crystal  space group  system  theory  remark  result  experiment
zinc-blende CSi  -  +2% axial strain along [110] at fixed cross-section  HSE06  -  calculated E_g^dir 5.533 eV  unstrained CSi (3C, F-43m): smallest direct gap = 6.0 eV (298 K)
ZrO2  Pca21  -  r2SCAN  -  net magnetic moment μ 0.00 μB per atom  -
AgCrS2  C2/m  +2.4% (001) biaxial strain  MACE-MPA-0 (machine-learned potential)  doubtful  E(ε) − E(0) 9.912 meV/atom; mean in-plane normal stress in the tension-positive convention 3.060 GPa  -
tetragonal O3PbTi  P4mm  -  HSE06  -  calculated bandgap energy 2.93 eV  -
BLaN2  P-6  -  r2SCAN, of the electrons alone, at long wavelengths  -  n 2.396; refractive index anisotropy (Δn) 0.055  -
Mn7NiSn  P3m1  -  r2SCAN  -  highest magnetic moment on any atom 3.79 Bohr magnetons; magnetic polarization J 0.00 T; magnitude of the spin polarization at the Fermi level 0.0 %  -
AsO4P  Pnma  2D slab, layer number N = 1  rev-vdW-DF2  -  cleavage energy 0.84 J/m^2  -
Cl4CoNa2  Pnma  -  r2SCAN+U+rVV10  the magnetic order is undecided  highest magnetic moment on any atom 2.59 Bohr magnetons; magnetic polarization J 0.00 T; magnetic energy difference ΔE = E_other − E_FM (lowest-energy other order) 0.0 meV per magnetic atom  -
VTiSi4  F222  -  PW91  -  near-Fermi-level density of states (DOS, window half-width ≈ 0.2 eV) 0.328 states/eV per atom  -
Li2CdSe2  P-4m2  -  r2SCAN+rVV10  -  calculated bandgap energy 2.02 eV  -
KBaCl3  P3m1  -  HSE06  -  ΔE_f -2.45 eV/atom  -
KCa7  Fm-3m  -  r2SCAN  -  average interband ε_2 from 800 to 2500 nm 13.1; average C_abs/V of a small sphere in water (λ = 700–1350 nm) 6.0 μm² per μm³; average C_abs/V of a small sphere in water (λ = 400–700 nm) 95.7 μm² per μm³  -
HfO2: monoclinic HfO2 with 3 C and 1 Ti added, and 1 Hf and 1 O removed, in charge state +2, structure 3722e9  -  -  Ours   (PBEsol)  -  energy relative to the initial configuration -0.32 eV  -
Cl2In2Pb3Se3  R3m  -  r2SCAN with spin-orbit coupling  -  fraction of the CBM spin texture along a single axis (r2SCAN) 50 %; r2SCAN spin splitting at the conduction band minimum 149 meV; fraction of the valence-band-edge spin texture along a single axis (r2SCAN) 50 %; spin splitting at the top of the valence band with the r2SCAN meta-GGA 44 meV; r2SCAN Rashba coefficient α_R at the CBM 2.29 eV Å  -
Al5CuTaW  P4/mmm  -  r2SCAN  -  lowest q = 0 optical phonon frequency ν_opt (minus sign if imaginary) 40.87 1/cm  -
TlCl3  Pnnm  (011) surface  HSE06, with the vacuum from r2SCAN+rVV10  -  E_vac − E_VBM (HSE06) 8.80 eV; surface HSE06 electron affinity 6.36 eV  -